Task: estimate the r2SCAN meta-GGA result for La2Al2Sn (Cmcm, orthorhombic).
Answer: cell volume (20 atoms) 562.8 Å³

Task: estimate the r²SCAN+rVV10 result for SrHg2F6 (P-6, hexagonal).
Answer: unit-cell volume 118.3 Å³ and number of formula units Z 1

Q: What does GGA-PBE give for NaCuO2 (C2/m, monoclinic)?
A: The cell volume V is 97.68 Å³ and the number of atoms in the cell is 8.

Q: What does SOGGA give for CaTl2Se2O8 (R-3m, rhombohedral)?
A: The unit cell volume (hexagonal axes, 39 atoms) is 601.9 Å³.

Task: estimate the r2SCAN meta-GGA result for wurtz-stannite MnCu2SiS4.
Answer: unit-cell volume (Z = 2) 294.4 Å³ and volume per atom 18.40 Å³

Q: What does GGA-PBEsol give for CaHgSe2 (R-3m)?
A: The conventional cell volume (hexagonal axes) is 292.4 Å³, the number of atoms in the cell is 12 and the volume per atom is 24.37 Å³.

Q: What does r²SCAN+U give for ZrTiVO6 (P2_1/c, monoclinic)?
A: The unit-cell volume (Z = 4) is 376.2 Å³.

Task: estimate the GGA-PBE result for CrIr3B4 (P63/m).
Answer: unit cell volume 167.7 Å³, number of formula units Z 2 and volume per atom 10.48 Å³

Task: estimate the HSE06 hybrid DFT result for RbBe4As3 (P4/mmm, tetragonal).
Answer: cell volume V 143.6 Å³ and number of formula units Z 1

Q: What does GGA-PBE give for NiCu2Zn (P4/mmm)?
A: The unit cell volume is 48.04 Å³, the number of formula units Z is 1 and the volume per atom is 12.01 Å³.

Q: What does r2SCAN meta-GGA give for Nb3Ru (Immm)?
A: The volume of the unit cell is 134.2 Å³, the number of atoms in the cell is 8 and the volume per atom is 16.78 Å³.

Task: estimate the r2SCAN meta-GGA result for Cu3AuLi6 (C2, monoclinic).
Answer: unit cell volume 273.5 Å³ and number of formula units Z 2

Task: estimate the r²SCAN+rVV10 result for CsCuWSe4 (P4/n, tetragonal).
Answer: volume of the unit cell (Z = 2) 403.6 Å³

Q: What does WC give for PbGeBr4 (C2/m, monoclinic) (remark: doubtful)?
A: The cell volume (Z = 2) is 352.7 Å³ and the volume per atom is 29.39 Å³.

Task: estimate the PET-OMat-S (machine-learned potential) result for TiVO4 (I-4m2, tetragonal).
Answer: unit cell volume 139.3 Å³ and number of atoms in the cell 12

Q: What does r²SCAN+rVV10 give for (H3O)Cl·2H2O (Cc)?
A: The conventional cell volume is 406.1 Å³ and the number of formula units Z is 4.

Task: estimate the GGA-PBE result for InN.
Answer: cell volume V 64.27 Å³ and number of formula units Z 2

Task: estimate the MACE-MPA-0 (machine-learned potential) result for AuCoSe2 (R3m, rhombohedral).
Answer: unit cell volume (hexagonal axes, 12 atoms) 262.3 Å³

Q: What does r²SCAN+rVV10 give for BaYCuSe3 (Cmcm, orthorhombic)?
A: The volume of the conventional unit cell is 611.0 Å³, the number of formula units Z is 4 and the volume per atom is 25.46 Å³.

Task: estimate the MACE-MPA-0 (machine-learned potential) result for HfSnSe4 (Cmmm, orthorhombic).
Answer: unit-cell volume 325.0 Å³ and number of formula units Z 2

Task: estimate the GGA-PBEsol result for In4Al2P5Sb (Cm, monoclinic).
Answer: cell volume V (24 atoms) 599.3 Å³

Task: estimate the r2SCAN meta-GGA result for NaSbBr2F2 (P-1).
Answer: unit-cell volume (Z = 2) 272.8 Å³

Task: estimate the GGA-PBEsol result for NbP (I4_1md, tetragonal).
Answer: cell volume (Z = 4) 124.3 Å³

Task: estimate the GGA-PBEsol result for BaPdAgGa (R3m, rhombohedral).
Answer: unit cell volume (hexagonal axes, Z = 3) 290.5 Å³